crystal, symmetry, theory, r2SCAN electron mean free path at room temperature [nm]
Th₂PdSi₃, "P6/mmm, No. 191", "phonons alone in r2SCAN, at 300 K", 7.2